Calculated properties

## PbCd$_4$SeTe$_4$ [#160]
DFT (LDA) results
unit-cell volume (hexagonal axes, Z = 3): 1023 Å³

## Cu$_3$Ga$_2$VO$_6$ (copper gallium vanadium oxide) [#63]
r2SCAN+U results
unit-cell volume: 533.3 Å³
number of formula units Z: 4

## intermetallic CaMgZn$_2$Ga [#119]
PET-MAD-S 1.6 (machine-learned potential) results
unit-cell volume (10 atoms): 200.8 Å³

## In3S4 [I-43m]
DFT-r2SCAN results
unit-cell volume: 1277 Å³
number of atoms in the cell: 56

## intermetallic HfCuGa [#194]
DFT-r2SCAN results
unit-cell volume (Z = 2): 95.82 Å³

## GeSi$_3$C$_3$Sn [#8]
HSEsol results
unit-cell volume (16 atoms): 216.8 Å³
volume per atom: 13.55 Å³

## CsAgCdO2 [C2/m]
DFT-r2SCAN results
unit-cell volume: 413.8 Å³
number of formula units Z: 4
volume per atom: 20.69 Å³

## Gd5B8Si2 [P4/mbm]
PBE+U results
unit-cell volume (Z = 2): 438.9 Å³
volume per atom: 14.63 Å³

## La$_2$P (lanthanum phosphide) [#139]
MACE-MPA-0 (machine-learned potential) results
unit-cell volume: 321.6 Å³
number of atoms in the cell: 12

## intermetallic VNi$_{14}$Cu [#123]
DFT-r2SCAN results
unit-cell volume (Z = 1): 170.7 Å³

## intermetallic Zr$_3$Zn$_2$In [#123]
MACE-MPA-0 (machine-learned potential) results
unit-cell volume: 118.9 Å³
number of formula units Z: 1

## TeO2 [P212121]
r2SCAN+rVV10 results
unit-cell volume (12 atoms): 181.7 Å³
volume per atom: 15.14 Å³

## intermetallic KCdBi [#129]
PET-OMAD-S (machine-learned potential) results
unit-cell volume (6 atoms): 196.9 Å³

## Hf$_2$CN [#129]
DFT (LDA) results
unit-cell volume (8 atoms): 92.61 Å³

## intermetallic NbVCo$_6$ [#187]
MACE-MPA-0 (machine-learned potential) results
unit-cell volume: 93.42 Å³
number of atoms in the cell: 8

## HfNiGe$_2$ (hafnium nickel germanide) [#31]
PET-OMat-S (machine-learned potential) results
unit-cell volume (Z = 2): 130.6 Å³
volume per atom: 16.33 Å³